Simulation summary

Q: What does Boltzmann equation in PET-MAD, on a structure that the potential relaxed and DFT didn't give for ZrTe4 (P4/mcc) (temperature: 300)?
A: The MLIP-predicted mean relative line width of the phonon modes at 300 K from the Peierls-Boltzmann equation is 1.55 %, the off-diagonal share of the lattice thermal conductivity at 300 K in an MLIP-based BTE calculation is 1.49 %, the four-phonon scattering fraction for heat-carrying phonons at 300 K (BTE, MLIP) is 5.4 % and the MLIP-BTE mean free path Λ50 at 50% thermal conductivity accumulation at 300 K is 66.4 nm.

Q: What does Boltzmann equation in PET-OMat, on a structure that the potential relaxed and DFT didn't give for ZnMnSnN3 (C222) (temperature: 300)?
A: The MLIP-predicted mean relative line width of the phonon modes at 300 K from the Peierls-Boltzmann equation is 0.99 %, the off-diagonal share of the lattice thermal conductivity at 300 K in an MLIP-based BTE calculation is 1.38 %, the four-phonon scattering fraction for heat-carrying phonons at 300 K (BTE, MLIP) is 4.9 % and the MLIP-BTE mean free path Λ50 at 50% thermal conductivity accumulation at 300 K is 89.1 nm.